{"formula": "Sr2CoO3F", "sg": "Fmm2", "xc": "r²SCAN+U+rVV10", "volume [Å³ per atom]": 13.5}
{"formula": "IrZn2", "sg": "Cmcm", "xc": "r2SCAN", "density [g/cm³]": 13.08, "energy above competing phases [meV/atom]": 9, "cohesive energy [eV/atom]": 3.62, "states at Fermi level [per eV per atom]": 0.21}
{"formula": "rhombohedral NdOF", "sg": "R-3m", "xc": "r²SCAN+rVV10", "remark": "4f moments left out", "net moment [μB per atom]": 0.00}
{"formula": "Li6VCl8", "sg": "Fm-3m", "xc": "r²SCAN+U", "density [g/cm³]": 2.31, "energy above competing phases [meV/atom]": -2, "experiment": "density = 2.28 g/cm³ (powder)"}
{"formula": "H2PTi2", "sg": "P-3m1", "xc": "anisotropic Eliashberg theory in PBEsol", "superconducting temperature by anisotropic Eliashberg theory [K]": 0.0}
{"formula": "MoS8W3", "sg": "P-6m2", "case": "neutral Mo vacancy (V(Mo)), 48-atom cell, from the pure elements", "xc": "PBE+D3(BJ)", "defect formation energy [eV]": 6.94}
{"formula": "CuRu3", "sg": "P-6m2", "xc": "MACE-MPA-0 (machine-learned potential)", "remark": "without LO-TO splitting", "top optical phonon [cm⁻¹]": 210}
{"formula": "AuI3Rb", "sg": "I4/mmm", "xc": "HSE06", "calculated least direct gap [eV]": 0.70}
{"formula": "GeHf2N8Si2Zr", "sg": "C2", "xc": "vdW-DF-cx", "remark": "doubtful", "hole mass (harmonic mean over directions) [m_e]": 1.387}
{"formula": "LiLuHgTe3", "sg": "R3m", "xc": "r²SCAN+rVV10", "net moment [μB per atom]": 0.00}
{"formula": "BaSi2Zn2", "sg": "I4/mmm", "xc": "r²SCAN+rVV10", "net moment [μB per atom]": 0.00}
{"formula": "Mg3Sn", "sg": "Pm-3m", "xc": "r2SCAN", "density [g/cm³]": 3.60, "cohesive energy [eV/atom]": 2.24, "states at Fermi level [per eV per atom]": 0.338}
{"formula": "AsGa3P2", "sg": "P3m1", "xc": "PBEsol", "transverse speed of sound in a polycrystal [km/s]": 3.290, "elastic Debye temperature [K]": 394.1}
{"formula": "CuAu-ordered AlAs2Ga", "case": "-1.2% biaxial strain in the (110) plane", "xc": "HSE06", "calculated smallest direct gap [eV]": 1.914}
{"formula": "PtCu3", "sg": "Pm-3m", "case": "at 1.5 GPa", "xc": "PBEsol", "shear modulus (Hill average) [GPa]": 63.88, "Young's modulus (Hill average) [GPa]": 173.6, "elastic constant C11 [GPa]": 252.1, "elastic constant C12 [GPa]": 180.8, "elastic constant C44 [GPa]": 94.37, "Poisson's ratio (Hill average)": 0.359}
{"formula": "BaPd2Si2", "sg": "I4/mmm", "xc": "r2SCAN", "density [g/cm³]": 6.23, "energy above competing phases [meV/atom]": 88, "cohesive energy [eV/atom]": 4.60, "states at Fermi level [per eV per atom]": 0.48}